First-principles data

AgBiMo2O8 in I-4m2 by r2SCAN => strongest Raman line 884 cm-1, strongest Raman line percent of area 28, strongest Raman line efficiency 760 ×10⁻⁹ per cm per sr, total Raman efficiency 2700 ×10⁻⁹ per cm per sr, mean electronic permittivity 4.52
witherite (barium carbonate) by r2SCAN => strongest Raman line 136 cm-1, strongest Raman line percent of area 29, strongest Raman line efficiency 73 ×10⁻⁹ per cm per sr, total Raman efficiency 250 ×10⁻⁹ per cm per sr, mean electronic permittivity 2.69
AgGaTeSe in Cc by r2SCAN+rVV10 and r2SCAN => strongest Raman line 152 cm-1, strongest Raman line percent of area 66, strongest Raman line efficiency 11000 ×10⁻⁹ per cm per sr, total Raman efficiency 17000 ×10⁻⁹ per cm per sr, mean electronic permittivity 8.90
SmPd2Al3 in P6/mmm by r2SCAN => strongest Raman line 127 cm-1